DFT results

La-Sn-Bi compound LaSn2Bi2 (space group Cmcm); r²SCAN+rVV10; unit cell volume (20 atoms) 590.4 Å³
cesium sodium selenide Cs5NaSe3 (space group P-62m); r2SCAN meta-GGA; unit cell volume (9 atoms) 414.8 Å³
C14H10F2O4S2 (space group P-1); r²SCAN+rVV10; unit cell volume 659.2 Å³; number of atoms in the cell 64
Mg2Na4SeS3 (space group P1); r2SCAN meta-GGA; unit cell volume 506.8 Å³; number of formula units Z 2
Mg-Zn-Al compound Mg6ZnAl (space group Pm-3); N12-SX; unit cell volume 163.3 Å³; number of atoms in the cell 8
Li-Cu compound Li2Cu (space group P4/mmm); r2SCAN meta-GGA; unit cell volume (Z = 2) 86.43 Å³; volume per atom 14.40 Å³
ZrTiSi2 (space group Pmc21); DFT-LDA; unit cell volume 125.9 Å³; number of atoms in the cell 8; volume per atom 15.74 Å³
rutile FeO2; DFT (PBEsol) (remark: not the ground state; doubtful); unit cell volume (6 atoms) 50.87 Å³